Crystal & Symmetry & System & Functional & Result \\
\hline
ScFe2Al10 & Cmcm & - & r2SCAN & real part of the dielectric function at 633 nm 3.0; imaginary dielectric function ε2(633 nm) 30 \\
tetragonal AlB4N5 & No. 119 & -2% strain applied along the [110] axis & LAK & theoretical minimum direct energy gap 4.770 eV \\
Ba2ZnGe2O7 & P-421m & - & r2SCAN & conduction-band effective mass 0.40 mₑ \\
orthorhombic LaCo2Al3 & No. 63 & - & r2SCAN & mean-field critical temperature 816 K; θCW 682 K; magnon bandwidth 741 meV; maximum magnon propagation speed 45 km s⁻¹ \\